Calculations on monoclinic HLuOSe in P21/m, monoclinic with SevenNet-0 (machine-learned potential) yield a unit cell volume (8 atoms) of 127.2 Å³ and a volume per atom of 15.90 Å³.

Calculations on rhombohedral CdHg4S3Te2 in R3m, rhombohedral with N12 yield a unit cell volume (hexagonal axes) of 879.8 Å³ and a number of formula units Z of 3.

Calculations on orthorhombic PaPt4Y in Amm2, orthorhombic with DFT-r2SCAN yield a unit cell volume of 232.7 Å³, a number of atoms in the cell of 12 and a volume per atom of 19.39 Å³.

Calculations on cubic IrNbPb in F-43m, cubic with optB88-vdW yield a unit cell volume (Z = 4) of 258.3 Å³ and a volume per atom of 21.52 Å³.

With Stillinger-Weber (force field), we obtain for wurtzite SeZn in P63mc, hexagonal a unit cell volume of 91.09 Å³, a number of formula units Z of 2 and a volume per atom of 22.77 Å³.

With DFT-PBE, we obtain for monoclinic Co4NiSi10 in C2/m, monoclinic a unit cell volume (30 atoms) of 386.7 Å³ and a volume per atom of 12.89 Å³.

With r²SCAN+SOC, we obtain for tetragonal TiZnZr4 in P4/mmm, tetragonal a unit cell volume (Z = 1) of 124.5 Å³.

Calculations on tetragonal AgFe6Pt in P4/mmm, tetragonal with EAM (force field) yield a unit cell volume of 102.1 Å³ and a number of formula units Z of 1.

With DFT-r2SCAN, we obtain for TaPd6Zn in P4/mmm a unit cell volume (8 atoms) of 119.0 Å³.

Calculations on ilmenite-type CuO3V in R-3, rhombohedral with DFT-HSE06 yield a unit cell volume (hexagonal axes, 30 atoms) of 306.2 Å³ and a volume per atom of 10.21 Å³.

Calculations on α-Si2W with DFT-PBE yield a unit cell volume of 81.93 Å³, a number of atoms in the cell of 6 and a volume per atom of 13.65 Å³.

With SevenNet-0 (machine-learned potential), we obtain for orthorhombic BaInMgPt2 in F222, orthorhombic a unit cell volume (20 atoms) of 479.1 Å³.